AuMoTi2 [#123] was studied in r²SCAN, where its energy above hull equals 0.0 meV/atom, its cohesive energy equals 4.98 eV/atom, its states at Fermi level equals 0.79 per eV per atom, its unenhanced Sommerfeld coefficient equals 7.44 mJ/(mol K²), its density equals 9.94 g/cm³ and its formation energy with spin-orbit coupling equals -0.393 eV/atom. Sn2Al3PtY3 [#189] was studied in r²SCAN, where its energy above hull equals 48 meV/atom, its cohesive energy equals 4.80 eV/atom, its states at Fermi level equals 0.44 per eV per atom, its unenhanced Sommerfeld coefficient equals 9.36 mJ/(mol K²), its density equals 6.57 g/cm³ and its formation energy with spin-orbit coupling equals -0.867 eV/atom. Rh4La2Ge3 [#64] was studied in r²SCAN, where its energy above hull equals 79 meV/atom, its cohesive energy equals 5.46 eV/atom, its states at Fermi level equals 0.42 per eV per atom, its unenhanced Sommerfeld coefficient equals 9.00 mJ/(mol K²) and its density equals 9.25 g/cm³. SnAlFe6 [#123] was studied in r²SCAN, where its energy above hull equals 86 meV/atom, its cohesive energy equals 4.37 eV/atom, its states at Fermi level equals 0.50 per eV per atom, its unenhanced Sommerfeld coefficient equals 9.44 mJ/(mol K²), its density equals 7.69 g/cm³ and its formation energy with spin-orbit coupling equals -0.017 eV/atom. Within r²SCAN, Mg3ZnGa3Ge2 [P-62m] is found to have an energy above hull of 80 meV/atom, a cohesive energy of 2.64 eV/atom, a states at Fermi level of 0.29 per eV per atom, an unenhanced Sommerfeld coefficient of 6.21 mJ/(mol K²) and a density of 5.02 g/cm³. Zn8V [#139] was studied in r²SCAN, where its energy above hull equals 52 meV/atom, its cohesive energy equals 1.82 eV/atom, its states at Fermi level equals 0.34 per eV per atom, its unenhanced Sommerfeld coefficient equals 7.20 mJ/(mol K²) and its density equals 7.49 g/cm³. PdFeSe4 [#12] was studied in r²SCAN+rVV10, where its energy above hull equals 55 meV/atom, its cohesive energy equals 3.64 eV/atom, its states at Fermi level equals 0.39 per eV per atom, its unenhanced Sommerfeld coefficient equals 5.52 mJ/(mol K²) and its density equals 6.72 g/cm³. Within r²SCAN, Hf3Zr3FeAl2 [P-62m] is found to have an energy above hull of 36 meV/atom, a cohesive energy of 5.61 eV/atom, a states at Fermi level of 0.98 per eV per atom, an unenhanced Sommerfeld coefficient of 20.88 mJ/(mol K²), a density of 8.50 g/cm³ and a formation energy with spin-orbit coupling of -0.281 eV/atom. Within r²SCAN, Al3Hf5N [#193] is found to have an energy above hull of 50 meV/atom, a cohesive energy of 6.01 eV/atom, a states at Fermi level of 0.56 per eV per atom, an unenhanced Sommerfeld coefficient of 11.97 mJ/(mol K²), a density of 10.33 g/cm³ and a formation energy with spin-orbit coupling of -0.746 eV/atom. AuCu2La6 [#71] was studied in r²SCAN, where its energy above hull equals 48 meV/atom, its cohesive energy equals 4.11 eV/atom, its states at Fermi level equals 1.01 per eV per atom, its unenhanced Sommerfeld coefficient equals 21.51 mJ/(mol K²), its density equals 7.24 g/cm³ and its formation energy with spin-orbit coupling equals -0.246 eV/atom. ZrURbTe5 [#51] was studied in r²SCAN+rVV10, where its energy above hull equals 14 meV/atom, its cohesive energy equals 4.22 eV/atom, its states at Fermi level equals 0.33 per eV per atom, its unenhanced Sommerfeld coefficient equals 6.32 mJ/(mol K²), its density equals 6.40 g/cm³ and its formation energy with spin-orbit coupling equals -1.050 eV/atom. NiGdCsS3 [#11] was studied in r²SCAN+rVV10, where its energy above hull equals 72 meV/atom, its cohesive energy equals 4.72 eV/atom, its states at Fermi level equals 0.20 per eV per atom, its unenhanced Sommerfeld coefficient equals 2.88 mJ/(mol K²) and its density equals 4.47 g/cm³.